{"compound": "tantalum silicon lanthanum oxide glass (Si/(Ta+Si+La) = 0.12, La/(Ta+Si+La) = 0.09)", "method": "r2SCAN+rVV10", "remark": "a learned potential made the glass", "vibrational entropy at room temperature [k_B per atom]": 2.43, "zero-point energy per atom [meV atom⁻¹]": 73.8}
{"compound": "As–Se–S glass (45 at.% As, 35 at.% Se and 20 at.% S)", "method": "r2SCAN+rVV10", "remark": "a learned potential made the glass", "vibrational entropy at room temperature [k_B per atom]": 4.70, "zero-point energy per atom [meV atom⁻¹]": 30.1}
{"compound": "Fe–Co–B glass (39 at.% Fe, 34 at.% Co and 27 at.% B)", "method": "r2SCAN", "remark": "a learned potential made the glass", "vibrational entropy at room temperature [k_B per atom]": 2.80, "zero-point energy per atom [meV atom⁻¹]": 53.5}
{"compound": "Al-Si-Hf-La-O-N glass (cation ratio Al:Si:Hf:La = 70:14:9:7, N/(N+O) = 0.16)", "method": "r2SCAN+rVV10", "remark": "a learned potential made the glass", "vibrational entropy at room temperature [k_B per atom]": 1.74, "zero-point energy per atom [meV atom⁻¹]": 88.9}
{"compound": "zirconium titanium oxide glass (Ti/(Zr+Ti) = 0.49)", "method": "r2SCAN+rVV10", "remark": "a learned potential made the glass", "vibrational entropy at room temperature [k_B per atom]": 2.12, "zero-point energy per atom [meV atom⁻¹]": 72.0}
{"compound": "Fe–Mo–B glass (70 at.% Fe, 12 at.% Mo and 18 at.% B)", "method": "r2SCAN", "remark": "a learned potential made the glass", "vibrational entropy at room temperature [k_B per atom]": 3.04, "zero-point energy per atom [meV atom⁻¹]": 47.4}
{"compound": "Sn-In-O glass (cation ratio Sn:In = 79:21)", "method": "r2SCAN+rVV10", "remark": "a learned potential made the glass", "vibrational entropy at room temperature [k_B per atom]": 2.42, "zero-point energy per atom [meV atom⁻¹]": 67.3}
{"compound": "Ni–Co–B glass (60 at.% Ni, 24 at.% Co and 16 at.% B)", "method": "r2SCAN", "remark": "a learned potential made the glass", "vibrational entropy at room temperature [k_B per atom]": 3.22, "zero-point energy per atom [meV atom⁻¹]": 45.0}
{"compound": "TiBiNbOx glass (Ti:Bi:Nb = 42:33:25)", "method": "r2SCAN+rVV10", "remark": "a learned potential made the glass", "vibrational entropy at room temperature [k_B per atom]": 2.56, "zero-point energy per atom [meV atom⁻¹]": 66.4}
{"compound": "Si-B-O-N glass (cation ratio Si:B = 85:15, N/(N+O) = 0.5)", "method": "r2SCAN+rVV10", "remark": "a learned potential made the glass", "vibrational entropy at room temperature [k_B per atom]": 1.35, "zero-point energy per atom [meV atom⁻¹]": 113}
{"compound": "SiB3 glass (mass density 2.494 g cm⁻³)", "method": "r2SCAN+rVV10", "remark": "a learned potential made the glass", "vibrational entropy at room temperature [k_B per atom]": 1.26, "zero-point energy per atom [meV atom⁻¹]": 103}
{"compound": "Si0.536C0.214N0.25:H glass (16 at.% H, mass density 2.093 g cm⁻³)", "method": "r2SCAN+rVV10", "remark": "a learned potential made the glass", "vibrational entropy at room temperature [k_B per atom]": 1.30, "zero-point energy per atom [meV atom⁻¹]": 119}